[SevenNet-l3i5 (machine-learned potential)] F2OPu2S (I222): volume = 17 Å³ per atom
[r²SCAN+U] O12Pu4Rb (P-1): volume = 18 Å³ per atom
[r²SCAN] Zr2CuGe2 (C2/m): volume = 17 Å³ per atom
[r²SCAN+rVV10] Ba9Ge4O (I4/m): volume = 36 Å³ per atom
[HSE06] C3Mo4 (R-3m): volume = 11 Å³ per atom
[r²SCAN] BiNbO6Sr2 (C2/m): volume = 15 Å³ per atom
[r²SCAN] AgCSc3 (I4/mcm): volume = 18 Å³ per atom
[r²SCAN] Au2Li3Mg (C2/m): volume = 16 Å³ per atom